Compound & Symmetry & System & Method & Result \\
\hline
trigonal BaEu(OH)₂Cl₂ & P3m1, trigonal & 151Eu Mössbauer parameters & r²SCAN & Eu Mössbauer isomer shift with respect to EuF₃ -14.0 mm/s; quadrupole coupling eQV_zz at the Eu site 18.39 mm/s; zz component of the Eu electric-field-gradient tensor in its principal axis system 14.6 ×10²¹ V/m²; Eu-site field-gradient asymmetry parameter 0.00 \\
monoclinic Eu(NH₃)₂Cl₂ & C2/m, monoclinic & 151Eu Mössbauer parameters & r2SCAN+rVV10 & Eu Mössbauer isomer shift with respect to EuF₃ -13.5 mm/s; quadrupole coupling eQV_zz at the Eu site -16.50 mm/s; zz component of the Eu electric-field-gradient tensor in its principal axis system -13.1 ×10²¹ V/m²; Eu-site field-gradient asymmetry parameter 0.55 \\
CH3EuO7S & P41 & 151Eu Mössbauer spectrum & r2SCAN+rVV10 & Eu Mössbauer isomer shift with respect to EuF₃ 0.4 mm/s \\
EuZn2Si2 & I4/mmm & 151Eu Mössbauer spectrum & r²SCAN & Eu Mössbauer isomer shift with respect to EuF₃ -10.3 mm/s; quadrupole coupling eQV_zz at the Eu site 5.56 mm/s; zz component of the Eu electric-field-gradient tensor in its principal axis system 4.43 ×10²¹ V/m²; Eu-site field-gradient asymmetry parameter 0.00 \\
PbEu2S3 & P-3m1 & 151Eu Mössbauer spectrum & r2SCAN+rVV10 & Eu Mössbauer isomer shift with respect to EuF₃ -10.7 mm/s; quadrupole coupling eQV_zz at the Eu site 0.85 mm/s; zz component of the Eu electric-field-gradient tensor in its principal axis system 0.68 ×10²¹ V/m²; Eu-site field-gradient asymmetry parameter 0.00 \\
monoclinic RbEu₂F₈ & C2/m, monoclinic & 151Eu Mössbauer parameters & r²SCAN & Eu Mössbauer isomer shift with respect to EuF₃ 6.7 mm/s \\
hexagonal EuHgPb & P6₃mc, hexagonal & 151Eu Mössbauer parameters & r²SCAN & Eu Mössbauer isomer shift with respect to EuF₃ -11.2 mm/s \\
orthorhombic CsEuSiS₄ & P2₁2₁2₁, orthorhombic & 151Eu Mössbauer parameters & r2SCAN+rVV10 & Eu Mössbauer isomer shift with respect to EuF₃ -3.1 mm/s \\